Calculated properties

C1 Co3 Sc1 (space group Pm-3m, cubic) by GGA-PBEsol => calculated density 7.30 g cm⁻³, total density of states (TDOS) at E_F 0.27 per eV per atom
beta-nickel oxyhydroxide (space group C2/m, monoclinic) by r2SCAN+U => calculated density 4.55 g cm⁻³, energy above the convex hull of competing phases 26 meV atom⁻¹; vs lab value: NiO(OH) (β): density 4.68 g/cm³
Ga1 Li1 S1 Te1 (space group Pna21, orthorhombic) by r²SCAN => calculated density 3.99 g cm⁻³, energy above the convex hull of competing phases 32 meV atom⁻¹, E_coh per atom 3.35 eV/atom
Sc(CN2)Cl (space group Cmmm) by r²SCAN => calculated density 2.39 g cm⁻³, energy above the convex hull of competing phases 42 meV atom⁻¹, E_coh per atom 5.75 eV/atom
Co8 H1 (space group P-3m1, trigonal) by r²SCAN => calculated density 8.89 g cm⁻³, E_coh per atom 4.43 eV/atom, total density of states (TDOS) at E_F 0.72 per eV per atom
Be2 Ru2 Si1 (space group I4/mmm, tetragonal) by r²SCAN => calculated density 7.32 g cm⁻³, E_coh per atom 5.18 eV/atom, total density of states (TDOS) at E_F 0.77 per eV per atom
B1 Y1 (space group R-3m, rhombohedral) by GGA-PBE => calculated density 4.83 g cm⁻³, E_coh per atom 5.62 eV/atom, total density of states (TDOS) at E_F 0.87 per eV per atom
Ge1 Hf2 O2 (space group P-3m1, trigonal) by r²SCAN => calculated density 10.60 g cm⁻³, energy above the convex hull of competing phases 242 meV atom⁻¹, E_coh per atom 6.77 eV/atom, total density of states (TDOS) at E_F 0.19 per eV per atom
Mo2 N3 Sr1 (space group P-6m2, hexagonal) by r2SCAN+rVV10 => calculated density 7.83 g cm⁻³, energy above the convex hull of competing phases 137 meV atom⁻¹, E_coh per atom 5.45 eV/atom, total density of states (TDOS) at E_F 0.17 per eV per atom
C28 Cl6 O1 P2 (space group P3, trigonal), no spin by r2SCAN+rVV10 => calculated density 2.10 g cm⁻³, E_coh per atom 6.57 eV/atom
Ga1 Ir1 Th1 (space group P-62m, hexagonal) by r²SCAN => calculated density 13.31 g cm⁻³, E_coh per atom 6.29 eV/atom, total density of states (TDOS) at E_F 0.57 per eV per atom
alpha-thorium dicarbide (space group C2/c, monoclinic) by r²SCAN => calculated density 9.05 g cm⁻³, energy above the convex hull of competing phases -77 meV atom⁻¹, E_coh per atom 7.45 eV/atom, total density of states (TDOS) at E_F 0.34 per eV per atom; vs lab value: density 8.96 g/cm³ (monoclinic), cohesive energy 7.35 eV per atom (monoclinic, atomization energy from thermochemical data at 298 K)